{"formula": "AlB12C2", "sg": "No. 8", "case": "absolute temperature 600 K", "xc": "r²SCAN", "lattice heat conductivity [W/(m K)]": 17, "lattice thermal conductivity without isotope scattering [W/(m K)]": 18, "lattice contribution to the thermal conductivity with 100 nm grains [W/(m K)]": 11, "lattice component of thermal diffusivity [mm²/s]": 4.0, "C_V [MJ/(m³ K)]": 4.26, "heat-capacity-weighted anharmonic linewidth (% of frequency)": 1.1}
{"formula": "Sr2RhTaO6", "sg": "I4/m", "xc": "HSE06", "calculated smallest direct gap [eV]": 3.05, "calculated fundamental gap including spin–orbit effects [eV]": 2.99, "calculated minimum direct band gap with spin-orbit coupling [eV]": 3.00}